{"compound": "Cs3Sc2AlSb3H3", "space_group": "R3", "method": "r2SCAN+SOC", "cell volume V (hexagonal axes, 36 atoms) [Å³]": 1157}
{"compound": "InGaAs2", "space_group": "P3m1", "method": "PET-OMat-S (machine-learned potential)", "cell volume V (4 atoms) [Å³]": 107.1}
{"compound": "Mn2ZrF8·6H2O", "space_group": "C2/c", "method": "r2SCAN+U+rVV10", "cell volume V (116 atoms) [Å³]": 1046}
{"compound": "Ta2NbVO10", "space_group": "P-4m2", "method": "r²SCAN", "cell volume V (14 atoms) [Å³]": 191.4}
{"compound": "Be2C (beryllium carbide)", "space_group": "Fm-3m", "method": "r2SCAN+rVV10", "cell volume V (Z = 4) [Å³]": 81.00}
{"compound": "Cd4Se3O", "space_group": "Cm", "method": "MACE-MPA-0 (machine-learned potential)", "cell volume V [Å³]": 417.5, "number of atoms in the cell": 16}
{"compound": "MgCdTe2", "space_group": "Pmm2", "method": "HISS", "cell volume V [Å³]": 409.8, "number of formula units Z": 3}
{"compound": "PuCa2LiTe4", "space_group": "P2/m", "method": "r2SCAN+rVV10", "cell volume V (8 atoms) [Å³]": 248.0}
{"compound": "MoSSe", "space_group": "P-6m2", "method": "PBE+D3(BJ)", "cell volume V [Å³]": 110.5, "number of formula units Z": 2}
{"compound": "NbZrFeCaO7", "space_group": "C2/c", "method": "r2SCAN+U", "cell volume V (Z = 8) [Å³]": 1057}
{"compound": "Ir5Th2Na2Si5", "space_group": "Amm2", "method": "r2SCAN+rVV10", "cell volume V [Å³]": 517.4, "number of atoms in the cell": 28}
{"compound": "PdLi2Cl6", "space_group": "C2/m", "method": "r2SCAN+rVV10", "cell volume V [Å³]": 373.5, "number of atoms in the cell": 18, "volume per atom [Å³]": 20.75}
{"compound": "Li3Cl2At", "space_group": "Imm2", "method": "PET-MAD-S 1.6 (machine-learned potential)", "cell volume V (12 atoms) [Å³]": 298.1, "volume per atom [Å³]": 24.84}
{"compound": "Co3Ge", "space_group": "Fm-3m", "method": "r²SCAN", "cell volume V [Å³]": 180.6, "number of formula units Z": 4, "volume per atom [Å³]": 11.29}
{"compound": "ordered Hg0.5Zn0.5Se", "space_group": "P3m1", "method": "r²SCAN", "cell volume V (4 atoms) [Å³]": 103.8}
{"compound": "NiCo8Pd2", "space_group": "C2/m", "method": "EAM (force field)", "cell volume V [Å³]": 262.5, "number of atoms in the cell": 22}